Calculated properties

We ran Boltzmann equation in PET-MAD, on a structure that the potential relaxed and DFT didn't on cubic LiRhO2 (space group #227) (temperature: 300) and found that its mean width of the phonons, as a share of their frequency, at 300 K by the Boltzmann equation in a learned potential is 11.3 %. We ran Boltzmann equation in PET-MAD, on a structure that the potential relaxed and DFT didn't on monoclinic Rb2Al2B2O7 (space group #14) (temperature: 300) and found that its mean width of the phonons, as a share of their frequency, at 300 K by the Boltzmann equation in a learned potential is 8.1 %.